DFT results

crystal & space group & theory & result \\
\hline
tetragonal SrPbNb$_2$O$_6$ & P4/mmm, tetragonal & PBEsol & cell volume V 130.8 Å³; number of formula units Z 1; volume per atom 13.08 Å³ \\
alpha-CaGe$_2$ & - & PBE & cell volume V (6 atoms) 145.1 Å³ \\
rhombohedral Zr$_4$CN$_3$ & R$\bar{3}$m, rhombohedral & LDA & cell volume V (hexagonal axes, 24 atoms) 283.1 Å³ \\
tetragonal Na$_2$CdSnTe$_4$ & I$\bar{4}$, tetragonal & PBEsol & cell volume V (16 atoms) 597.3 Å³ \\
L10 AuCu & - & LDA & cell volume V 27.50 Å³; number of formula units Z 1 \\
wurtzite CdSe & P63mc & r2SCAN+rVV10 & cell volume V (4 atoms) 114.2 Å³ \\
rhombohedral TiAl$_3$O$_6$ & R3, rhombohedral & PBEsol & cell volume V (hexagonal axes) 272.7 Å³; number of atoms in the cell 30 \\
trigonal AgInSn$_2$S$_6$ & P$\bar{3}$1m, trigonal & HSE06 & cell volume V 233.5 Å³; number of formula units Z 1 \\
monoclinic Zn$_2$MoO$_4$(SeO$_3$) & P2$_1$, monoclinic & HSE06 & cell volume V 317.2 Å³; number of formula units Z 2 \\
SrCaAuSb & F-43m & PBEsol & cell volume V 436.6 Å³; number of atoms in the cell 16 \\
monoclinic Ag$_{11}$CuV$_{12}$F$_{72}$ & P2/m, monoclinic & r2SCAN & cell volume V 1426 Å³; number of atoms in the cell 96; volume per atom 14.85 Å³ \\
fcc Pt & - & PBE & cell volume V 62.50 Å³; number of atoms in the cell 4 \\
rhombohedral Nb$_2$CS$_2$ & R$\bar{3}$m, rhombohedral & r2SCAN+rVV10 & cell volume V (hexagonal axes, 15 atoms) 238.4 Å³; volume per atom 15.89 Å³ \\
Ti3Ru2Rh & P4/mmm & SevenNet-0 (machine-learned potential) & cell volume V 88.86 Å³; number of formula units Z 1 \\
3R-YCuO$_2$ & - & r2SCAN & cell volume V (hexagonal axes, 12 atoms) 184.1 Å³ \\
cubic VRh$_3$ & Pm$\bar{3}$m, cubic & r2SCAN & cell volume V (Z = 1) 53.76 Å³; volume per atom 13.44 Å³ \\
stannite-type Cu$_2$MnGeSe$_4$ & - & r2SCAN & cell volume V (16 atoms) 357.0 Å³; volume per atom 22.31 Å³ \\
AlVO4 & Cmmm & rSCAN & cell volume V (Z = 2) 110.5 Å³ \\
monoclinic Ca$_4$TeO$_7$ & P2$_1$, monoclinic & HSE06 & cell volume V 326.2 Å³; number of formula units Z 2; volume per atom 13.59 Å³ \\
monoclinic Sr$_2$VWO$_6$ & C2/m, monoclinic & r2SCAN+U & cell volume V 246.4 Å³; number of formula units Z 2 \\
fcc La & Fm$\bar{3}$m, cubic & PBEsol & cell volume V 136.7 Å³; number of atoms in the cell 4; volume per atom 34.17 Å³ \\
orthorhombic UCoB$_4$ & Pbam, orthorhombic & r2SCAN & cell volume V (Z = 4) 231.4 Å³ \\
CSi2 & Cm & PET-MAD-S 1.6 (machine-learned potential) & cell volume V 318.1 Å³; number of formula units Z 8 \\
3R-MoSSe & R3m, rhombohedral & LDA & cell volume V (hexagonal axes, Z = 3) 162.9 Å³ \\